DFT results

When orthorhombic CuNi3Y4 in Pmm2, No. 25 is calculated with r2SCAN meta-GGA, the elastic constant (C44) is 34.3 GPa, the elastic constant (C55) is 26.8 GPa and the elastic constant (C66) is 24.4 GPa.